First-principles data

DFT (PBEsol) run on tetragonal ThAgPO [P4/nmm, no. 129] finished: volume of the unit cell = 134.1 Å³, number of formula units Z = 2